We ran r2SCAN on monoclinic C$_{6}$Cl$_{4}$Sb$_{2}$Ti$_{9}$ [C2/m] and found that its magnetic moment is 0.00 μB/formula unit.
When orthorhombic Bi$_{2}$S$_{5}$Sr$_{2}$ [Pnma] is calculated with rev-vdW-DF2, the magnetic moment per formula unit is 0.00 μB.